DFT results

Formula; Space group; Functional; Result
MgCu2-type W2Zr; -; r2SCAN; cell volume (Z = 8) 440.2 Å³
Al3La2Ge; Pmm2, No. 25; HSE06; cell volume (Z = 1) 146.4 Å³
YbNaS2; R-3m, No. 166; r2SCAN; cell volume (hexagonal axes, 12 atoms) 259.4 Å³
Si3SnGe2; Cm, No. 8; PBEsol; "cell volume 555.5 Å³; number of atoms in the cell 24; volume per atom 23.15 Å³"
Mo5W2Ta; P4/mmm, No. 123; MS1; cell volume (Z = 2) 252.6 Å³
GdBa2B16C2; P4/mmm, No. 123; PBE+U; cell volume (21 atoms) 217.1 Å³
Ni3W; Pm-3n, No. 223; PBEsol; "cell volume 93.51 Å³; number of formula units Z 2"
GaIrV6; Pm-3, No. 200; r2SCAN; "cell volume 107.2 Å³; number of formula units Z 1; volume per atom 13.40 Å³"
PtRu2Nb; C2/m, No. 12; r2SCAN; "cell volume 118.1 Å³; number of atoms in the cell 8"
wurtzite ZnS; P63mc; PET-OMAD-S (machine-learned potential); "cell volume (4 atoms) 76.91 Å³; volume per atom 19.23 Å³"
Sc2Se5O13; P-1, No. 2; r2SCAN+rVV10; "cell volume 528.0 Å³; number of atoms in the cell 40"
NiMnF6; R-3, No. 148; r2SCAN; cell volume (hexagonal axes, 24 atoms) 273.9 Å³
WNb3Ta2C4; Pm, No. 6; PBEsol; "cell volume 124.0 Å³; number of atoms in the cell 10; volume per atom 12.40 Å³"
Zn3HgSeTe3; P3m1, No. 156; MS0; "cell volume 227.2 Å³; number of formula units Z 1"
KNb(AsO4)2; Pnma; r2SCAN+rVV10; "cell volume 694.6 Å³; number of formula units Z 4; volume per atom 14.47 Å³"
Li8SnO6; P63cm; PBEsol; "cell volume 298.2 Å³; number of formula units Z 2"